First-principles data

GGA-PBEsol gives a neutral vacancy on the Cu sublattice (8-fold site) in tetragonal MgLa2Cu3Zn4 intermetallic (space group P-4m2) (supercell of 30 atoms) a D(E) averaged from about 0.4 eV below to about 0.4 eV above E_F of 0.705 states/eV per atom.

rev-vdW-DF2 gives cubic Sc4Si3 (scandium silicide) (space group I-43d) a D(E) averaged from about 0.4 eV below to about 0.4 eV above E_F of 0.524 states/eV per atom.

r²SCAN gives a Cu dopant on a Pd site (site 3 of 3) in trigonal Fe3Co4Pd3 intermetallic (space group P3m1) (16.7% Cu-doped) a D(E) averaged from about 0.4 eV below to about 0.4 eV above E_F of 0.790 states/eV per atom, a spin polarisation of the electronic states near the Fermi level of -64.86 %, a total spin moment m_s of the cell of 33.26 Bohr magnetons and a highest spin magnetic moment among all atomic sites of 2.911 Bohr magnetons.

HSE gives a neutral vacancy on the Sr sublattice in tetragonal Sr2YRh4Sb3 (strontium yttrium rhodium antimonide) (space group P-4m2) (supercell of 30 atoms) (remark: doubtful: the average over energy may be far from the value at the Fermi level itself, and can even change the other way) a D(E) averaged from about 0.4 eV below to about 0.4 eV above E_F of 0.484 states/eV per atom.

HSE gives Pd3AgZn (space group C2/m) a D(E) averaged from about 0.4 eV below to about 0.4 eV above E_F of 0.243 states/eV per atom.

rev-vdW-DF2 gives neutral antisite Cu on the Sn sublattice (site 1 of 2) in hexagonal Au4CuSn3 intermetallic (space group P-6m2) (supercell of 32 atoms) a D(E) averaged from about 0.4 eV below to about 0.4 eV above E_F of 0.409 states/eV per atom.

r²SCAN+SOC gives tetragonal Ba4ZnIn2 intermetallic (space group I4/mmm) a D(E) averaged from about 0.4 eV below to about 0.4 eV above E_F of 0.883 states/eV per atom.

HSE gives hexagonal NbMo2C3 (niobium molybdenum carbide) (space group P-62c) a D(E) averaged from about 0.4 eV below to about 0.4 eV above E_F of 0.365 states/eV per atom, a Voigt–Reuss–Hill shear modulus of 213.1 GPa, a modulus of elasticity (Hill average) of 532.8 GPa, a highest Γ-point phonon frequency of the simulation cell of 740.3 cm^-1, an energy of mixing ΔE_mix (reference states: MoC and NbC, both in space group P-6m2) of 12.47 meV atom⁻¹ and an isotropic Poisson ratio (VRH) of 0.250.